- amorphous As26Ge20Se54: r2SCAN+rVV10 (remark: a learned potential made the glass) phonon heat capacity Cv(100 K) in the harmonic approximation 0.219 J g⁻¹ K⁻¹, phonon heat capacity Cv(150 K) in the harmonic approximation 0.265 J g⁻¹ K⁻¹, phonon heat capacity Cv(200 K) in the harmonic approximation 0.288 J g⁻¹ K⁻¹, phonon heat capacity Cv(250 K) in the harmonic approximation 0.300 J g⁻¹ K⁻¹, phonon heat capacity Cv(300 K) in the harmonic approximation 0.307 J g⁻¹ K⁻¹, phonon heat capacity Cv(400 K) in the harmonic approximation 0.315 J g⁻¹ K⁻¹
- amorphous aluminum calcium oxynitride (Ca/(Al+Ca) = 0.2, N/(N+O) = 0.41): r2SCAN+rVV10 (remark: a learned potential made the glass) phonon heat capacity Cv(500 K) in the harmonic approximation 0.963 J g⁻¹ K⁻¹, phonon heat capacity Cv(600 K) in the harmonic approximation 1.01 J g⁻¹ K⁻¹
- amorphous silicon boron oxynitride (B/(Si+B) = 0.05, N/(N+O) = 0.2): r2SCAN+rVV10 (remark: a learned potential made the glass; the cells have voids) phonon heat capacity Cv(100 K) in the harmonic approximation 0.240 J g⁻¹ K⁻¹, phonon heat capacity Cv(150 K) in the harmonic approximation 0.391 J g⁻¹ K⁻¹, phonon heat capacity Cv(200 K) in the harmonic approximation 0.522 J g⁻¹ K⁻¹, phonon heat capacity Cv(250 K) in the harmonic approximation 0.634 J g⁻¹ K⁻¹, phonon heat capacity Cv(300 K) in the harmonic approximation 0.729 J g⁻¹ K⁻¹, phonon heat capacity Cv(400 K) in the harmonic approximation 0.876 J g⁻¹ K⁻¹
- amorphous Ge₀.₃₂Sb₀.₃₃S₀.₃₅: r2SCAN+rVV10 (remark: a learned potential made the glass) phonon heat capacity Cv(500 K) in the harmonic approximation 0.326 J g⁻¹ K⁻¹, phonon heat capacity Cv(600 K) in the harmonic approximation 0.328 J g⁻¹ K⁻¹